First-principles data

[r²SCAN+rVV10] K₂GaI₅ (potassium gallium iodide) [I4mm]: electron mass (in the ab plane) = 0.37 m_e, electron mass (along c) = 1.3 m_e
[r2SCAN] Na4Sn3S8 [C2/c]: electron mass (at 11° from [101]) = 0.29 m_e, electron mass (along b) = 0.40 m_e, electron mass (at 14° from [10−1]) = 0.55 m_e
[r²SCAN+rVV10] C₇H₁₂Cl₃NO₄S [P1̄]: electron mass (at 2° from a) = 1.5 m_e, electron mass (at 4° from c) = 5.1 m_e
[r²SCAN+rVV10] GeSbP [Pm]: electron mass (along b) = 0.22 m_e, electron mass (at 3° from c) = 0.28 m_e, electron mass (at 3° from the normal to the bc plane) = 2.6 m_e
[r²SCAN+rVV10] ScPuBr₅ (scandium plutonium bromide) [P2₁/m]: electron mass (at 14° from a) = 3.9 m_e, electron mass (along b) = 4.4 m_e, electron mass (at 14° from the normal to the ab plane) = 13 m_e
[r2SCAN] RaIrF₆ (radium iridium fluoride) [R3̄m]: electron mass (in the ab plane) = 41 m_e, electron mass (along c) = 26 m_e
[r²SCAN+rVV10] AuInSe₂ (gold indium selenide) [P1̄]: electron mass (at 11° from the normal to the ab plane) = 0.20 m_e, electron mass (at 19° from a) = 0.25 m_e, electron mass (at 16° from b) = 0.47 m_e
[r2SCAN] GdOCl [P4/nmm]: electron mass (in the ab plane) = 1.9 m_e
[r2SCAN] Cs-In-Ga compound Cs₃InGa₈ [I4̄m2]: electron mass (in the ab plane) = 0.22 m_e, electron mass (along c) = 0.56 m_e
[r²SCAN+U] SrNi₂V₂O₈ (strontium nickel vanadium oxide) [R3̄]: electron mass (in the ab plane) = 4.2 m_e, electron mass (along c) = 24 m_e
[r2SCAN] Rb₃BaMg₂H₉ (rubidium barium magnesium hydride) [P3̄m1]: electron mass (in the ab plane) = 0.62 m_e, electron mass (along c) = 0.64 m_e
[r²SCAN+rVV10] Cs₃PaSe₈ (cesium protactinium selenide) [I4̄2m]: electron mass (in the ab plane) = 8.0 m_e, electron mass (along c) = 11 m_e
[r2SCAN] AgAuS3 [P21/c]: electron mass (at 5° from c) = 0.32 m_e, electron mass (along b) = 0.82 m_e, electron mass (at 5° from the normal to the bc plane) = 2.2 m_e
[r²SCAN+U] LaUO₂Cl₂ [P4mm]: electron mass (in the ab plane) = 0.99 m_e, electron mass (along c) = 3.4 m_e
[r²SCAN+rVV10] BiGaTe₃ (bismuth gallium telluride) [P2₁/m]: electron mass (at 6° from the normal to the bc plane) = 0.15 m_e, electron mass (along b) = 0.18 m_e, electron mass (at 6° from c) = 1.4 m_e
[r²SCAN+rVV10] Ba₃InSe₄Br [I4/mcm]: electron mass (in the ab plane) = 0.49 m_e, electron mass (along c) = 0.44 m_e
[r²SCAN+rVV10] C₁₅H₁₁N₃O₃ [Cc]: electron mass (along b) = 6.8 m_e, electron mass (at 3° from a) = 10 m_e
[r2SCAN] K₂Na₃TlO₄ (potassium sodium thallium oxide) [Pnnm]: electron mass (along c) = 0.41 m_e, electron mass (along b) = 0.45 m_e, electron mass (along a) = 0.46 m_e
[r²SCAN+rVV10] CsVH₂Br₈ [P1̄]: electron mass (at 12° from b) = 3.2 m_e, electron mass (at 21° from a) = 4.2 m_e, electron mass (at 2° from the normal to the ab plane) = 12 m_e
[r2SCAN] CmAsO₄ [I4₁/a]: electron mass (in the ab plane) = 0.53 m_e, electron mass (along c) = 0.51 m_e
[r2SCAN] Ca₂MgSe₃ (calcium magnesium selenide) [Immm]: electron mass (along a) = 0.38 m_e, electron mass (along c) = 0.41 m_e, electron mass (along b) = 0.54 m_e
[r²SCAN+rVV10] C₅H₅BrCuN₃O₂ [P2₁/c]: electron mass (along b) = 13 m_e
[r²SCAN+U] Ba₃Fe₂TeO₉ [P6₃mc]: electron mass (in the ab plane) = 3.2 m_e
[r²SCAN+rVV10] Tl3U2NpSe6 [C2/m]: electron mass (along a) = 0.31 m_e, electron mass (along b) = 0.35 m_e, electron mass (normal to the ab plane) = 4.5 m_e
[r2SCAN] BaZnF₆ (barium zinc fluoride) [R3̄m]: electron mass (in the ab plane) = 7.8 m_e
[r²SCAN+rVV10] lithium yttrium bromide [C2/c]: electron mass (along a) = 1.3 m_e, electron mass (along b) = 1.5 m_e, electron mass (normal to the ab plane) = 1.6 m_e
[r²SCAN+rVV10] CsRbGeOSeS [C2/m]: electron mass (at 4° from a) = 0.32 m_e, electron mass (at 4° from the normal to the ab plane) = 0.41 m_e, electron mass (along b) = 0.67 m_e
[r²SCAN+rVV10] Sn(SCN)F [Pnma]: electron mass (along a) = 0.52 m_e, electron mass (along b) = 0.73 m_e, electron mass (along c) = 6.1 m_e
[r2SCAN] FrHS₂O₇ [P1̄]: electron mass (at 16° from [1−11]) = 0.48 m_e, electron mass (at 18° from [10−1]) = 0.56 m_e, electron mass (at 15° from [111]) = 0.59 m_e
[r2SCAN] RbNaCN2 [P2/c]: electron mass (at 7° from [10−1]) = 0.62 m_e, electron mass (at 15° from [101]) = 0.68 m_e, electron mass (along b) = 0.74 m_e
[r²SCAN+rVV10] UI2F [R3m]: electron mass (in the ab plane) = 0.77 m_e, electron mass (along c) = 1.9 m_e
[r2SCAN] PbGe(PO₄)₂ [C2/m]: electron mass (along b) = 0.49 m_e, electron mass (at 17° from the normal to the ab plane) = 0.54 m_e, electron mass (at 17° from a) = 0.97 m_e